Calculated properties

Crystal & Symmetry & Case & Functional & Remark & Formation energy [eV per atom] \\
\hline
ScBr2Cl & C2/m & - & r²SCAN+rVV10 & - & -2.10 \\
MoBrCl3 & C2/m & - & r²SCAN+D4 & - & -1.02 \\
LuBiAl$_{2}$O$_{6}$ & P4/mmm & - & PBEsol & - & -2.63 \\
LaSbS$_{2}$Br$_{2}$ & P2$_{1}$/c & - & MS2 & - & -1.41 \\
Tb$_{6}$Al$_{3}$Sb & Pmc2$_{1}$ & - & r²SCAN & - & -0.56 \\
CaNpCl$_{6}$ & R$\bar{3}$ & - & r²SCAN+rVV10 & - & -2.42 \\
Rb2CuAsO4 & P21/m & - & r²SCAN & - & -1.56 \\
Sb$_{2}$O(SO$_{4}$)$_{2}$ & P4$_{1}$2$_{1}$2 & - & r²SCAN & - & -1.41 \\
K$_{2}$BaSrSb$_{2}$ & P$\bar{4}$m2 & - & SCAN+rVV10 & - & -0.85 \\
NbNi$_{6}$Si & P$\bar{6}$m2 & - & r²SCAN+rVV10 & doubtful: it includes the strain energy of another functional's geometry & -0.28 \\
La$_{3}$FeSb & Pm$\bar{3}$m & - & r²SCAN+rVV10 & - & -0.48 \\
HfTaC$_{2}$ & P4/nmm & - & r²SCAN+SOC & doubtful: it includes the strain energy of another functional's geometry & -0.95 \\
CaSnCd$_{2}$O$_{4}$ & P1 & - & LDA & doubtful: it includes the strain energy of another functional's geometry & -1.76 \\
AgNaCu$_{2}$Se$_{2}$ & P$\bar{3}$m1 & - & PBEsol & - & -0.33 \\
ScZrFeIr & F$\bar{4}$3m & - & r²SCAN & - & -0.57 \\
SnTe$_{5}$ & P2/m & - & r²SCAN+D3(BJ)-ATM & - & -0.05 \\
BaCdSe2 & Pnma & - & HSEsol & - & -1.50 \\
TiZnAg$_2$S$_4$ & I$\bar{4}$ & - & HSE06 & - & -0.80 \\
Mg$_{3}$BN$_{3}$ & P4/mmm & - & r²SCAN & - & -0.99 \\
SrMg$_{2}$Pt$_{2}$ & I4/mmm & - & r²SCAN & - & -0.85 \\
Zr6CuZn & Pm-3 & - & r²SCAN & - & -0.05 \\
CaLa$_{2}$IrO$_{6}$ & P2$_{1}$/m & - & r²SCAN & - & -2.75 \\
Tl$_{3}$TeF & Pm$\bar{3}$m & - & r²SCAN+rVV10 & - & -0.91 \\
Cs$_{3}$LiPu$_{2}$Se$_{6}$ & C2/m & - & r²SCAN+rVV10 & - & -1.55 \\
NbAs$_{2}$ & C2/m & - & mBEEF & doubtful: it includes the strain energy of another functional's geometry & -0.59 \\
Sc2ZrS4 & Cmmm & - & r²SCAN+rVV10 & - & -2.10 \\
BaW$_{3}$Se$_{3}$ & P6$_{3}$/m & - & r²SCAN & - & -0.72 \\
CsRbBeF$_{4}$ & P2$_{1}$/m & - & r²SCAN & - & -3.29 \\
Sc$_{4}$GaS$_{3}$ & C2/m & - & r²SCAN & - & -1.74 \\
Zr$_{2}$NiAl$_{2}$ & C2/c & - & r²SCAN & - & -0.52 \\
La$_{2}$FeRuGe$_{2}$ & P$\bar{4}$m2 & 1/1 superlattice & PBEsol & - & -0.60 \\
Re$_{4}$Ge$_{3}$ & I$\bar{4}$3d & - & r²SCAN & - & 0.56 \\